MgCd2O3 (P-3m1) by r²SCAN -> volume of the conventional unit cell (6 atoms) 71.27 Å³
MgBeSn2P4 (I-4, #82) by PET-OMAD-S (machine-learned potential) -> volume of the conventional unit cell (16 atoms) 352.1 Å³
cubic SrSnO3 (Pm-3m) by HSE06 -> volume of the conventional unit cell 66.91 Å³, number of formula units Z 1
NaHg2InTe4 (I-42m, #121) by r2SCAN+rVV10 -> volume of the conventional unit cell 578.2 Å³, number of formula units Z 2